* SrB2PbS6 in R-3: GGA-PBEsol volume of the conventional unit cell (hexagonal axes, Z = 3) 703.7 Å³
* Al2Co in Fm-3m: r²SCAN unit cell volume (12 atoms) 176.4 Å³
* Ga2CrSb2 in Ibam: r²SCAN unit-cell volume (Z = 4) 413.8 Å³, volume per atom 20.69 Å³
* NbGaCa2O6 in I4/m: r²SCAN unit cell volume 231.7 Å³, number of formula units Z 2, volume per atom 11.59 Å³
* HgAg2GeSe2S2 in Pc: r²SCAN cell volume V 397.3 Å³, number of formula units Z 2
* InGa2BN4 in P3m1: r²SCAN unit cell volume 88.30 Å³, number of formula units Z 1
* molybdenum digermanide in P6_222: r²SCAN unit-cell volume (9 atoms) 135.3 Å³
* ZnMgO2 in P3m1: PBE+D3 volume of the conventional unit cell 97.61 Å³, number of formula units Z 2